{"compound": "MnFeAlS4", "space_group": "P4122", "method": "DFT (r2SCAN)", "average volume of manganese atoms by Bader partitioning [Å3]": 13.5, "average volume of iron atoms by Bader partitioning [Å3]": 10.0, "average volume of aluminum atoms by Bader partitioning [Å3]": 4.7, "average volume of sulfur atoms by Bader partitioning [Å3]": 25.3}
{"compound": "Sr3Pt2Si2", "space_group": "Immm", "method": "DFT (r2SCAN)", "average volume of strontium atoms by Bader partitioning [Å3]": 20.6, "average volume of platinum atoms by Bader partitioning [Å3]": 38.5, "average volume of silicon atoms by Bader partitioning [Å3]": 20.9}
{"compound": "La2NI2F", "space_group": "Ibam", "method": "r2SCAN+rVV10", "average volume of lanthanum atoms by Bader partitioning [Å3]": 21.1, "average volume of nitrogen atoms by Bader partitioning [Å3]": 14.7, "average volume of iodine atoms by Bader partitioning [Å3]": 45.3, "average volume of fluorine atoms by Bader partitioning [Å3]": 13.2}
{"compound": "Gd6C3Cl5", "space_group": "C2/m", "method": "DFT (r2SCAN)", "average volume of gadolinium atoms by Bader partitioning [Å3]": 16.9, "average volume of carbon atoms by Bader partitioning [Å3]": 19.8, "average volume of chlorine atoms by Bader partitioning [Å3]": 29.5}
{"compound": "Rb2U2VSe6", "space_group": "C2/m", "method": "r2SCAN+rVV10", "average volume of rubidium atoms by Bader partitioning [Å3]": 29.0, "average volume of uranium atoms by Bader partitioning [Å3]": 20.8, "average volume of vanadium atoms by Bader partitioning [Å3]": 12.5, "average volume of selenium atoms by Bader partitioning [Å3]": 35.9}
{"compound": "Y6BiP2Se3", "space_group": "C2/m", "method": "r2SCAN+rVV10", "average volume of yttrium atoms by Bader partitioning [Å3]": 15.9, "average volume of bismuth atoms by Bader partitioning [Å3]": 39.0, "average volume of phosphorus atoms by Bader partitioning [Å3]": 31.4, "average volume of selenium atoms by Bader partitioning [Å3]": 32.8}
{"compound": "C12H12Cu3N8", "space_group": "P-1", "method": "r2SCAN+rVV10", "average volume of copper atoms by Bader partitioning [Å3]": 17.6, "average volume of carbon atoms by Bader partitioning [Å3]": 9.4, "average volume of nitrogen atoms by Bader partitioning [Å3]": 12.7, "average volume of hydrogen atoms by Bader partitioning [Å3]": 5.6}
{"compound": "C20H14F4N4O2", "space_group": "P-1", "method": "r2SCAN+rVV10", "average volume of carbon atoms by Bader partitioning [Å3]": 8.8, "average volume of hydrogen atoms by Bader partitioning [Å3]": 5.5, "average volume of oxygen atoms by Bader partitioning [Å3]": 18.6, "average volume of nitrogen atoms by Bader partitioning [Å3]": 13.7, "average volume of fluorine atoms by Bader partitioning [Å3]": 14.6}
{"compound": "C10H4Br2O3", "space_group": "P21/c", "method": "r2SCAN+rVV10", "average volume of carbon atoms by Bader partitioning [Å3]": 9.0, "average volume of hydrogen atoms by Bader partitioning [Å3]": 5.7, "average volume of oxygen atoms by Bader partitioning [Å3]": 16.9, "average volume of bromine atoms by Bader partitioning [Å3]": 32.6}
{"compound": "InSnBr2Cl", "space_group": "Imm2", "method": "r2SCAN+rVV10", "average volume of indium atoms by Bader partitioning [Å3]": 23.2, "average volume of tin atoms by Bader partitioning [Å3]": 25.2, "average volume of bromine atoms by Bader partitioning [Å3]": 34.7, "average volume of chlorine atoms by Bader partitioning [Å3]": 27.8}
{"compound": "Y2Co3Si5", "space_group": "C2/c", "method": "DFT (r2SCAN)", "average volume of yttrium atoms by Bader partitioning [Å3]": 13.9, "average volume of cobalt atoms by Bader partitioning [Å3]": 14.2, "average volume of silicon atoms by Bader partitioning [Å3]": 15.2}
{"compound": "Co3Ir", "space_group": "Pnma", "method": "DFT (r2SCAN)", "average volume of cobalt atoms by Bader partitioning [Å3]": 10.4, "average volume of iridium atoms by Bader partitioning [Å3]": 16.1}
{"compound": "YCu2Sb2", "space_group": "Cmcm", "method": "DFT (r2SCAN)", "average volume of yttrium atoms by Bader partitioning [Å3]": 16.3, "average volume of copper atoms by Bader partitioning [Å3]": 13.9, "average volume of antimony atoms by Bader partitioning [Å3]": 29.4}
{"compound": "Cu3AuS2", "space_group": "P1", "method": "DFT (r2SCAN)", "average volume of copper atoms by Bader partitioning [Å3]": 13.8, "average volume of gold atoms by Bader partitioning [Å3]": 24.3, "average volume of sulfur atoms by Bader partitioning [Å3]": 19.8}
{"compound": "Bi2Ta3S6", "space_group": "P63/mcm", "method": "DFT (r2SCAN)", "average volume of bismuth atoms by Bader partitioning [Å3]": 36.4, "average volume of tantalum atoms by Bader partitioning [Å3]": 12.9, "average volume of sulfur atoms by Bader partitioning [Å3]": 22.9}
{"compound": "La2VN2", "space_group": "C2/m", "method": "DFT (r2SCAN)", "average volume of lanthanum atoms by Bader partitioning [Å3]": 22.1, "average volume of vanadium atoms by Bader partitioning [Å3]": 15.8, "average volume of nitrogen atoms by Bader partitioning [Å3]": 14.2}
{"compound": "Ni3Fe2Ti(PO4)6", "space_group": "R3", "method": "r2SCAN+U", "average volume of nickel atoms by Bader partitioning [Å3]": 8.3, "average volume of iron atoms by Bader partitioning [Å3]": 8.3, "average volume of titanium atoms by Bader partitioning [Å3]": 6.8, "average volume of phosphorus atoms by Bader partitioning [Å3]": 2.8, "average volume of oxygen atoms by Bader partitioning [Å3]": 14.8}
{"compound": "ScHfMo4", "space_group": "F-43m", "method": "DFT (r2SCAN)", "average volume of scandium atoms by Bader partitioning [Å3]": 11.0, "average volume of hafnium atoms by Bader partitioning [Å3]": 15.8, "average volume of molybdenum atoms by Bader partitioning [Å3]": 20.3}
{"compound": "Ba2SrCaAg", "space_group": "P4/mmm", "method": "DFT (r2SCAN)", "average volume of barium atoms by Bader partitioning [Å3]": 42.9, "average volume of strontium atoms by Bader partitioning [Å3]": 74.1, "average volume of calcium atoms by Bader partitioning [Å3]": 40.5, "average volume of silver atoms by Bader partitioning [Å3]": 58.3}
{"compound": "Zr3Ge", "space_group": "P42/n", "method": "DFT (r2SCAN)", "average volume of zirconium atoms by Bader partitioning [Å3]": 19.7, "average volume of germanium atoms by Bader partitioning [Å3]": 25.4}
{"compound": "Hf2CoCuGe2", "space_group": "P3m1", "method": "DFT (r2SCAN)", "average volume of hafnium atoms by Bader partitioning [Å3]": 13.8, "average volume of cobalt atoms by Bader partitioning [Å3]": 14.6, "average volume of copper atoms by Bader partitioning [Å3]": 14.3, "average volume of germanium atoms by Bader partitioning [Å3]": 18.7}
{"compound": "AuSb2H4F16", "space_group": "P-1", "method": "r2SCAN+rVV10", "average volume of gold atoms by Bader partitioning [Å3]": 18.6, "average volume of antimony atoms by Bader partitioning [Å3]": 8.2, "average volume of hydrogen atoms by Bader partitioning [Å3]": 0.8, "average volume of fluorine atoms by Bader partitioning [Å3]": 14.7}
{"compound": "IrTe2", "space_group": "Pa-3", "method": "DFT (r2SCAN)", "average volume of iridium atoms by Bader partitioning [Å3]": 20.3, "average volume of tellurium atoms by Bader partitioning [Å3]": 24.2}
{"compound": "CsSm2AgS4", "space_group": "Cmcm", "method": "r2SCAN+rVV10", "average volume of cesium atoms by Bader partitioning [Å3]": 33.4, "average volume of silver atoms by Bader partitioning [Å3]": 19.3, "average volume of samarium atoms by Bader partitioning [Å3]": 18.3, "average volume of sulfur atoms by Bader partitioning [Å3]": 30.1}
{"compound": "YbNiSi2", "space_group": "Cmcm", "method": "DFT (r2SCAN)", "average volume of ytterbium atoms by Bader partitioning [Å3]": 14.9, "average volume of nickel atoms by Bader partitioning [Å3]": 14.9, "average volume of silicon atoms by Bader partitioning [Å3]": 17.1}
{"compound": "CaO", "space_group": "Cmcm", "method": "DFT (r2SCAN)", "average volume of calcium atoms by Bader partitioning [Å3]": 12.3, "average volume of oxygen atoms by Bader partitioning [Å3]": 17.5}
{"compound": "Y2ScZn", "space_group": "Imm2", "method": "DFT (r2SCAN)", "average volume of yttrium atoms by Bader partitioning [Å3]": 22.1, "average volume of scandium atoms by Bader partitioning [Å3]": 21.1, "average volume of zinc atoms by Bader partitioning [Å3]": 33.2}
{"compound": "Y3Ir2Al3", "space_group": "Pnma", "method": "DFT (r2SCAN)", "average volume of yttrium atoms by Bader partitioning [Å3]": 16.6, "average volume of iridium atoms by Bader partitioning [Å3]": 37.8, "average volume of aluminum atoms by Bader partitioning [Å3]": 14.4}
{"compound": "KPbCeBr6", "space_group": "P-31c", "method": "r2SCAN+U", "average volume of potassium atoms by Bader partitioning [Å3]": 23.5, "average volume of lead atoms by Bader partitioning [Å3]": 25.6, "average volume of cerium atoms by Bader partitioning [Å3]": 21.2, "average volume of bromine atoms by Bader partitioning [Å3]": 45.3}
{"compound": "TiV3(PO4)6", "space_group": "R3", "method": "r2SCAN+U", "average volume of titanium atoms by Bader partitioning [Å3]": 6.7, "average volume of vanadium atoms by Bader partitioning [Å3]": 6.3, "average volume of phosphorus atoms by Bader partitioning [Å3]": 2.8, "average volume of oxygen atoms by Bader partitioning [Å3]": 15.6}
{"compound": "C14H18O8", "space_group": "P21", "method": "r2SCAN+rVV10", "average volume of carbon atoms by Bader partitioning [Å3]": 7.9, "average volume of hydrogen atoms by Bader partitioning [Å3]": 6.2, "average volume of oxygen atoms by Bader partitioning [Å3]": 15.9}
{"compound": "TiCuAl", "space_group": "P-62m", "method": "DFT (r2SCAN)", "average volume of titanium atoms by Bader partitioning [Å3]": 11.4, "average volume of copper atoms by Bader partitioning [Å3]": 20.7, "average volume of aluminum atoms by Bader partitioning [Å3]": 11.2}